First-principles data

BaMg₄Si₂ (space group Cmmm, orthorhombic) was studied in r2SCAN meta-GGA, where its unit-cell volume (Z = 2) equals 331.7 Å³.
K₂Au₇Cd₁₂ (space group P-6, hexagonal) was studied in r2SCAN meta-GGA, where its unit cell volume (Z = 1) equals 477.3 Å³.
Within r2SCAN meta-GGA, TiV₃W₂ (space group P-3m1, trigonal) is found to have a unit cell volume of 179.0 Å³ and a number of formula units Z of 2.
Within r2SCAN meta-GGA, Ba2Sr(BO3)2 (space group C2/m) is found to have a cell volume V of 323.6 Å³ and a number of formula units Z of 2.